DFT (r2SCAN) gives hexagonal intermetallic Zr<sub>5</sub>CuPb<sub>3</sub> (P6<sub>3</sub>/mcm, No. 193) a cell volume V of 393.5 Å³ and a number of formula units Z of 2.
DFT (LDA) gives monoclinic cobalt thiophosphate (CoPS<sub>3</sub>) (C2/m, No. 12) (remark: doubtful: it relaxed to a cell whose proportions differ from the given one's by over 8%) a cell volume of 319.6 Å³ and a number of formula units Z of 4.
DFT (r2SCAN) gives orthorhombic calcium titanium oxide (CaTi<sub>2</sub>O<sub>5</sub>) (Pmmn, No. 59) a unit-cell volume of 205.1 Å³ and a number of formula units Z of 2.
DFT (r2SCAN) predicts that hexagonal rhodium bismuth antimonide (Rh<sub>2</sub>BiSb) (P-6m2, No. 187) has a cell volume V (Z = 1) of 80.32 Å³.
AM05 gives SrRuSn3 (I4mm) a unit cell volume (Z = 2) of 252.5 Å³.
DFT (PBEsol) predicts that trigonal magnesium cadmium sulfide (MgCdS<sub>2</sub>) (P3m1, No. 156) has a cell volume of 94.53 Å³, a number of formula units Z of 1 and a volume per atom of 23.63 Å³.
hybrid DFT (HSE06) gives tetragonal intermetallic LaSc<sub>2</sub>Zn (P4mm, No. 99) a unit cell volume (4 atoms) of 103.2 Å³ and a volume per atom of 25.81 Å³.
DFT (r2SCAN) gives Ca2PtAu3Ge4 (P-4m2) a volume of the conventional unit cell of 201.9 Å³, a number of atoms in the cell of 10 and a volume per atom of 20.19 Å³.
DFT (r2SCAN) gives tetragonal yttrium cobalt phosphide (YCo<sub>4</sub>P<sub>2</sub>) (P4<sub>2</sub>/mnm, No. 136) a volume of the conventional unit cell (Z = 2) of 180.3 Å³ and a volume per atom of 12.88 Å³.
r2SCAN+U gives orthorhombic NaNiB<sub>3</sub>O<sub>7</sub> (Cmme, No. 67) a conventional cell volume of 400.8 Å³ and a number of formula units Z of 4.
DFT (r2SCAN) predicts that alpha-cesium orthomolybdate has a unit cell volume (Z = 4) of 649.6 Å³.
WC gives rhombohedral lithium bismuthate (LiBiO<sub>3</sub>) (R-3c, No. 167) a volume of the conventional unit cell (hexagonal axes, 30 atoms) of 373.9 Å³.
r2SCAN+rVV10 predicts that Sc2SiI2 (R-3m) has a cell volume V (hexagonal axes) of 420.3 Å³ and a number of formula units Z of 3.
r2SCAN+rVV10 gives SnIBr (Pnma) a unit cell volume of 410.0 Å³ and a number of formula units Z of 4.
GFN1-xTB (tight binding) predicts that rhombohedral Al<sub>7</sub>P<sub>5</sub>As<sub>2</sub> (R3m, No. 160) has a volume of the conventional unit cell (hexagonal axes, Z = 3) of 902.2 Å³.
HSEsol predicts that La2SnSe5 (Pbam) has a volume of the conventional unit cell of 397.0 Å³ and a number of atoms in the cell of 16.